Compound	Space group	Functional	Result
triclinic URa2Na2O2S4	P-1	r²SCAN	mean Bader basin volume (Na) 9.7 Å³; mean Bader basin volume (Ra) 30.5 Å³; mean Bader basin volume (U) 16.1 Å³; mean Bader basin volume (O) 15.5 Å³; mean Bader basin volume (S) 35.4 Å³
Sc4Ir3In	P4/mmm	r²SCAN	mean Bader basin volume (Sc) 10.2 Å³; mean Bader basin volume (Ir) 26.4 Å³; mean Bader basin volume (In) 22.7 Å³